First-principles data

BaAu2As2 (P21/m) by r2SCAN-L (remark: doubtful: it includes the strain energy of another functional's geometry) -> energy of formation -0.57 eV/atom
Ag6ZnIn (R-3) by r2SCAN -> energy of formation 0.06 eV/atom
Ba4AgAu2Bi (R-3m) by SOGGA11 (remark: doubtful: it includes the strain energy of another functional's geometry) -> energy of formation -0.57 eV/atom
Sr3Ga2GeSi (Imm2) by r2SCAN -> energy of formation -0.64 eV/atom
Ta2Zn2C (R-3m) by SevenNet-l3i5 (machine-learned potential) -> energy of formation -0.24 eV/atom
Sc6C2S (P-31m) by r2SCAN -> energy of formation -0.84 eV/atom
FrTl2NbS4 (I-42m) by r2SCAN -> energy of formation -1.02 eV/atom
CaMn2O4 marokite by r2SCAN+U -> energy of formation -2.47 eV/atom